{"compound": "La3CuGeSe7", "space_group": "P63", "system": "at 300 K", "method": "r2SCAN+rVV10", "frequency at 50% cumulative lattice thermal conductivity [cm⁻¹]": 33, "frequency at 90% cumulative lattice thermal conductivity [cm⁻¹]": 77}
{"compound": "hexagonal zirconium monoxide", "space_group": "P-62m", "system": "at 600 K", "method": "r2SCAN", "frequency at 50% cumulative lattice thermal conductivity [cm⁻¹]": 128, "frequency at 90% cumulative lattice thermal conductivity [cm⁻¹]": 219}
{"compound": "AlInSeS2", "space_group": "Cmc21", "system": "at 600 K", "method": "r2SCAN+rVV10", "frequency at 50% cumulative lattice thermal conductivity [cm⁻¹]": 38, "frequency at 90% cumulative lattice thermal conductivity [cm⁻¹]": 116}
{"compound": "SrAl2Si2O8", "space_group": "P-3c1", "system": "at 600 K", "method": "r2SCAN", "frequency at 50% cumulative lattice thermal conductivity [cm⁻¹]": 89, "frequency at 90% cumulative lattice thermal conductivity [cm⁻¹]": 426}
{"compound": "AgPdRhO4 (silver palladium rhodium oxide)", "space_group": "Imma", "system": "at 300 K", "method": "r2SCAN", "frequency at 50% cumulative lattice thermal conductivity [cm⁻¹]": 73, "frequency at 90% cumulative lattice thermal conductivity [cm⁻¹]": 282}
{"compound": "manganotapiolite (manganese tantalate)", "system": "at 600 K", "method": "r2SCAN+U", "frequency at 50% cumulative lattice thermal conductivity [cm⁻¹]": 72, "frequency at 90% cumulative lattice thermal conductivity [cm⁻¹]": 271}
{"compound": "TmCrTeO6", "space_group": "P-31c", "system": "at 600 K", "method": "r2SCAN+U", "frequency at 50% cumulative lattice thermal conductivity [cm⁻¹]": 70, "frequency at 90% cumulative lattice thermal conductivity [cm⁻¹]": 249}
{"compound": "FeLiSi2O6", "space_group": "P21/c", "system": "at 600 K", "method": "r2SCAN+U", "frequency at 50% cumulative lattice thermal conductivity [cm⁻¹]": 87, "frequency at 90% cumulative lattice thermal conductivity [cm⁻¹]": 665}
{"compound": "HoPO4", "space_group": "I41/amd", "system": "at 600 K", "method": "r2SCAN", "frequency at 50% cumulative lattice thermal conductivity [cm⁻¹]": 73, "frequency at 90% cumulative lattice thermal conductivity [cm⁻¹]": 174}
{"compound": "CrMo2Se4S2", "space_group": "Pc", "system": "at 300 K", "method": "r2SCAN+rVV10", "frequency at 50% cumulative lattice thermal conductivity [cm⁻¹]": 70, "frequency at 90% cumulative lattice thermal conductivity [cm⁻¹]": 133}
{"compound": "B1 barium selenide", "system": "at 300 K", "method": "r2SCAN+rVV10", "frequency at 50% cumulative lattice thermal conductivity [cm⁻¹]": 62, "frequency at 90% cumulative lattice thermal conductivity [cm⁻¹]": 95}
{"compound": "Co2GeO3", "space_group": "P-1", "system": "at 600 K", "method": "r2SCAN+U", "frequency at 50% cumulative lattice thermal conductivity [cm⁻¹]": 51, "frequency at 90% cumulative lattice thermal conductivity [cm⁻¹]": 166}
{"compound": "LAO", "space_group": "Imma", "system": "at 300 K", "method": "r2SCAN", "frequency at 50% cumulative lattice thermal conductivity [cm⁻¹]": 197, "frequency at 90% cumulative lattice thermal conductivity [cm⁻¹]": 466}
{"compound": "ordered Sr0.75Ca0.25Te", "space_group": "Cmmm", "system": "at 300 K", "method": "r2SCAN+rVV10", "frequency at 50% cumulative lattice thermal conductivity [cm⁻¹]": 50, "frequency at 90% cumulative lattice thermal conductivity [cm⁻¹]": 90}
{"compound": "itsiite (CaBa2Si4B2O14)", "system": "at 600 K", "method": "r2SCAN", "frequency at 50% cumulative lattice thermal conductivity [cm⁻¹]": 68, "frequency at 90% cumulative lattice thermal conductivity [cm⁻¹]": 525}
{"compound": "CsErZnTe3", "space_group": "Cmcm", "system": "at 300 K", "method": "r2SCAN+rVV10", "frequency at 50% cumulative lattice thermal conductivity [cm⁻¹]": 33, "frequency at 90% cumulative lattice thermal conductivity [cm⁻¹]": 78}